- SnGeTe₂ in R3m, F on the Te site (F_Te), at (0, 0, 0.78), Wyckoff 3a: r2SCAN+rVV10 with HSE06 band edges (remark: further charges may be stable) transition level above valence band (+1/-1) 0.06 eV, transition level below conduction band (+1/-1) 0.23 eV
- Co6In2SnSb in P-6m2: PET-OMat-S (machine-learned potential) volume 15.7 Å³ per atom
- NbMnLaCaO₆ in Pc: r2SCAN+U shifted to the HSE06 gap refractive index at 589 nm (at 17° from a) 2.06, refractive index at 589 nm (along b) 2.10, refractive index at 589 nm (at 56° from c) 2.14
- Pb₃Ti₅ in P6₃/mcm, +2.4% [0001] uniaxial strain: PBEsol volume 19.8 Å³ per atom